Computed values

[SCAN] Co2N (P42/mnm, no. 136): volume of the conventional unit cell = 53.97 Å³, number of formula units Z = 2, volume per atom = 8.995 Å³
[PBEsol] Zn2SSe (P4/mmm, no. 123): volume of the conventional unit cell = 69.23 Å³, number of atoms in the cell = 4
[r2SCAN] La8CoGa2 (C2/m): unit-cell volume (22 atoms) = 657.1 Å³, volume per atom = 29.87 Å³
[PET-OMat-S (machine-learned potential)] TiRuO3 (R-3m, no. 166): volume of the unit cell (hexagonal axes) = 168.2 Å³, number of atoms in the cell = 15, volume per atom = 11.21 Å³
[PBE] Ba2LaNbO6 (Fm-3m, no. 225): unit cell volume = 669.9 Å³, number of atoms in the cell = 40
[r2SCAN+rVV10] K2UO4 (I4/mmm, no. 139): unit cell volume = 245.1 Å³, number of atoms in the cell = 14, volume per atom = 17.51 Å³
[r2SCAN] In4Al2N3P3 (C222, no. 21): conventional cell volume = 437.8 Å³, number of atoms in the cell = 24
[MACE-MPA-0 (machine-learned potential)] Pt2PbSn (Fdd2, no. 43): volume of the conventional unit cell (Z = 16) = 1403 Å³